Computed values

According to PBEsol+DMFT, a (001)-oriented NiAu surface (P4/nmm, tetragonal) (6.9 Å thick layer) has a Sommerfeld coefficient γ of 22.70 mJ/(mol K²).